Simulation summary

Q: What does r²SCAN give for a (131) slab of Zr2TaC2 (zirconium tantalum carbide) (C2/c)?
A: The surface energy σ is 2.03 J m-2.

Q: What does r²SCAN give for Sc5Si6 (Cmmm)?
A: The avg. Im ε_inter for λ from 800 to 2500 nm is 28.

Q: What does r²SCAN+rVV10 give for GdTaO4(001) on orthorhombic BaTiO3(010)?
A: The work of separation is 1.70 J m-2, the smallest cross-interface atomic separation is 2.11 Å and the dipole-induced potential shift at the interface is 0.860 eV.

Task: estimate the GGA-PBEsol result for a Sb atom occupying a Ge lattice site in SrMgIrGe2 (strontium magnesium iridium germanide) (I-4m2) (substituted fraction x = 1/10).
Answer: electronic density of states near the Fermi level (within about 0.4 eV) 0.535 states/eV per atom

Q: What does r²SCAN give for LaNiRhGaP (P4/nmm)?
A: The ε1 at 633 nm is -1.2 and the dielectric loss factor ε″ at 633 nm wavelength is 15.

Task: estimate the HSE result for CuInAt4 (I-4).
Answer: computed band-gap energy 1.61 eV

Task: estimate the r²SCAN result for Bi6ZnO8(SO4)2 (C2).
Answer: powder d_eff 1.01 pm/V, largest second-harmonic generation d coefficient for all-parallel polarisations 1.64 pm/V and Miller's delta 0.028 pm/V

Task: estimate the r²SCAN+rVV10 result for KPaTe2Cl (P21/m).
Answer: total magnetic moment per atom 0.00 μB/atom

Q: What does r²SCAN give for the (010) intermetallic Ca2Rh2Ga3Sn surface (Cm) (top layer Ca2Rh2Ga3Sn, then Ca2Rh2Ga3Sn)?
A: The vacuum work function is 3.78 eV.

Task: estimate the r²SCAN with HSE06 band edges result for a native S interstitial in Mg5CdS6 (magnesium cadmium sulfide) (C2/m).
Answer: PL band width W(300 K) for electron capture by the +1 state 0.40 eV

Task: estimate the r²SCAN result for CaCu2O2 (calcium copper oxide) (P4_12_12).
Answer: E_form -1.55 eV/atom

Q: What does HSE give for Cs2Ag2CaCl6 (C2/m)?
A: The computed band-gap energy is 4.42 eV.

Q: What does r²SCAN give for V2MnCo3Ga2 (Pn-3m)?
A: The plasma frequency ωp is 2.04 eV, the root mean square (RMS) electron velocity on the Fermi surface is 2.67 ×10⁵ m/s, the ρ·λ is 33.3 ×10⁻¹⁶ Ω m² and the current spin polarization is 100 %.

Task: estimate the PBE0 result for the complex formed by a Ta atom occupying a Hf lattice site and interstitial N in monoclinic hafnium oxide (P2_1/c) (remark: Ta_Hf–N_i(-2) can rearrange into a lower defect; Ta_Hf–N_i can rearrange into a lower defect).
Answer: trap level Et − Ev (2-/0) 3.87 eV and trap level Et − Ev (3-/2-) 5.69 eV

In experiments on Tl3AsSe3 (R3m), the band gap is 1.3 eV.
Task: estimate the GW (G0W0@PBEsol) result for thallium arsenic selenide (R3m).
Answer: computed minimum direct band gap 0.700 eV

Task: estimate the r²SCAN+U+rVV10 result for Tl3V2Br9 (thallium vanadium bromide) (P6_3/mmc).
Answer: energy above the ground-state hull 0.0 meV/atom, density 5.76 g/cm³ and energy of formation including the spin-orbit interaction -0.975 eV/atom

Task: estimate the r²SCAN result for intermetallic Y2Ni2Ga (C2/c).
Answer: reflectance at 450 nm 53 %, reflectance at 550 nm 54 %, reflectance at 633 nm 57 % and reflectance at 650 nm 58 %

Q: What does PBEsol+SOC give for TaNi2B2 (tantalum nickel boride) (I4/mmm) (at the lattice parameters of HfNi2B2)?
A: The electronic density of states near the Fermi level (within about 0.2 eV) is 0.632 states/eV per atom.

Q: What does LAK give for ZrAu5Ag2 (I4/mmm)?
A: The electronic density of states near the Fermi level (within about 0.2 eV) is 0.332 states/eV per atom.

Task: estimate the strained cells' stresses (r²SCAN+rVV10) result for Ga2Se5 (gallium selenide) (C2) (temperature: 900, bands: hse06, carriers: holes, doping: 19).
Answer: longitudinal elastic stiffness given to AMSET 38 GPa

Q: What does r²SCAN+U give for Sr4FeIrO8 (strontium iron iridium oxide) (Cmmm)?
A: The 3d orbital population per Fe atom (occupied states) is 5.7, the centre of gravity of the occupied Fe 3d states with respect to the Fermi energy is -6.26 eV, the 5d orbital population per Ir atom (occupied states) is 6.3, the centre of gravity of the occupied Ir 5d states with respect to the Fermi energy is -4.80 eV, the 2p orbital population per O atom (occupied states) is 5.2 and the centre of gravity of the occupied O 2p states with respect to the Fermi energy is -3.32 eV.

Q: What does r²SCAN give for HfMn4As2 (P42/mnm) (remark: doubtful)?
A: The total magnetic moment per atom is 0.89 μB/atom.

Q: What does r²SCAN+U give for BaSrCu3CmO7 (Pmm2)?
A: The average Bader volume of Ba is 22.0 Å³, the average Bader volume of Sr is 16.9 Å³, the average Bader volume of Cu is 10.4 Å³, the Bader basin volume averaged over Cm sites is 15.4 Å³ and the average Bader volume of O is 12.3 Å³.

Q: What does r²SCAN give for Mg2Au8Sb (magnesium gold antimonide) (C2/m)?
A: The DOS at the Fermi level (SOC included) is 0.30 per eV per atom.

Q: What does r²SCAN+U give for a (100) slab of IrV3O9 (iridium vanadium oxide) (C2/c) (top layer a half-occupied layer of Ir, then O)?
A: The surface energy σ is 0.90 J m-2.

Task: estimate the r²SCAN result for a random solid solution of (Gd0.625Bi0.375)2Sn2O7 (Fd-3m) (remark: The cell didn't keep the structure that is given, since the atoms of one kind of site moved 0.17 Å together, so its values are those of a distorted form).
Answer: E_form -2.36 eV/atom

Task: estimate the r²SCAN result for a-W–Si–N (77 at.% W, 5 at.% Si and 18 at.% N) (remark: a learned potential made the glass; some cells are partly ordered; this method failed its lab check).
Answer: thermal conductivity at room temperature 4.84 W/m-K, electronic thermal conductivity at room temperature 4.29 W/m-K and κph at room temperature 0.55 W/m-K

Q: What does TASK give for CsSnF2Br (Cm) (-0.75% uniaxial strain along [010])?
A: The computed minimum direct band gap is 4.203 eV.

Q: What does r²SCAN give for yttrium carbodiimide (R-3c)?
A: The E_form is -0.93 eV/atom.

Task: estimate the r²SCAN+rVV10 result for BaPtSb (barium platinum antimonide) (P-6m2).
Answer: E_form -1.07 eV/atom

Q: What does LDA give for BaMgS2O8 (R-3) ((10-10) plane strained biaxially by +2.4%, remaining dimensions unchanged)?
A: The computed minimum direct band gap is 5.808 eV.

Q: What does r²SCAN+rVV10 give for C13H9CdN5S5 (P-1)?
A: The hole effective density of states (Nv) at room temperature is 1.2e+21 cm⁻³ and the energy offset between the first and second valence bands is 0.00 eV.